Al5P3Sb2 (R3m)
functional: r2SCAN
cell volume V (hexagonal axes): 715.6 Å³
number of formula units Z: 3
volume per atom: 23.85 Å³

TiSc4O8 (C2/m, #12)
functional: rev-vdW-DF2
cell volume V: 316.7 Å³
number of formula units Z: 2